Computed values

NbVRuC [P-6m2] was studied in PET-MAD-S 1.6 (machine-learned potential), where its atomic volume equals 12.6 Å^3/atom.
AlCmO3 [R-3c] (compare: elements) was studied in PBE, where its volume per atom (PBE) equals 10.83 Å^3/atom, its PBE formation energy equals -3.104 eV per atom and its maximum atomic magnetic moment (PBE) equals 6.35 Bohr magnetons.
Within HSE06, AgVCl6 [C2/c] is found to have a calculated band-gap energy of 1.49 eV.
Within r2SCAN, Mg3Pd [P63/mmc] is found to have a mass density of 3.84 g/cm^3, a formation energy ΔEcp relative to the most competing phases of 26 meV per atom, a crystal binding energy relative to isolated atoms of 2.70 eV per atom and a DOS at the Fermi level of 0.46 per eV per atom.
carbon dioxide-V was studied in GLLB-SC, where its calculated smallest direct gap equals 12.09 eV.
PbPd(CO3)2 [P-1] was studied in r2SCAN, where its atomic volume equals 13.8 Å^3/atom.
Within r2SCAN, Na4Ti3OsO12 [R3c] (NSP calculation) is found to have a formation energy of -2.34 eV per atom.
Within r2SCAN, Pb2HgBr6 [C2/m] is found to have a hole effective mass in the heaviest direction of 2.04 m0, an energy separation to the next band at the valence band maximum of 0.18 eV, a smallest vertical gap to the next band up among states near the conduction band edge of 0.93 eV, a smallest energy separation to the next band among states near the valence band maximum of 0.00 eV, a mean m* of the heavier charge carrier (r²SCAN) of 2.31 m0 and a ⟨m*⟩(heavier carrier)/⟨m*⟩(lighter carrier) in r2SCAN of 1.36.
Within PBE+D3(BJ), a 2D sheet of tetragonal iron telluride [P4/nmm] (3 layers thick) is found to have a cleavage energy Ecl of 0.63 J/m².
CrNbO4 (chromium niobate) [Cmmm] (start: r²SCAN) was studied in spin-polarised G0W0 from r2SCAN, where its r²SCAN-based G₀W₀ offset of the lowest unoccupied d level above the conduction band edge equals 0.00 eV.
Within r2SCAN+rVV10, LaGaSb2 [C2221] is found to have a mass density of 6.81 g/cm^3, a formation energy ΔEcp relative to the most competing phases of 35 meV per atom, a crystal binding energy relative to isolated atoms of 4.04 eV per atom and a DOS at the Fermi level of 0.23 per eV per atom.
Within PBEsol+DMFT at 600 K, paramagnetic, Co2Se2BrCl [Pmm2] is found to have a DMFT mass enhancement 1/Z of 1.5, a γ per formula unit (DMFT) of 6.7 mJ/(mol K²), a largest instantaneous local magnetic moment along one axis from DMFT of 1.36 Bohr magnetons, a largest long-lived local moment along one axis in paramagnetic DMFT of 0.2 Bohr magnetons and a DMFT gap in the paramagnetic phase of 0.0 eV.
A sheet of WTe2 was studied in PBE, where its nearest-neighbor distance averaged over all atoms equals 2.736 Å, its geometric thickness (center to center of the outermost atoms) equals 3.626 Å, its lattice parameter a equals 3.548 Å and its average Te-site bond length (3 nearest neighbors) equals 2.736 Å.
Within HSE06@PBE, a neutral missing Si atom in ordered Ge0.5Si0.5O2 [Pc] (supercell of 24 atoms) (remark: doubtful) is found to have a calculated widest band gap in the vicinity of the Fermi level of 2.606 eV.
Within r2SCAN+U, Li2MnF5 [C2/m] is found to have a mass density of 3.09 g/cm^3 and a formation energy ΔEcp relative to the most competing phases of 34 meV per atom.
Within GFN1-xTB (tight binding), white tin (tin) ((001) plane strained biaxially by +0.8%) is found to have a lowest q = 0 optical phonon frequency ν_opt (minus sign if imaginary) of -54.45 1/cm.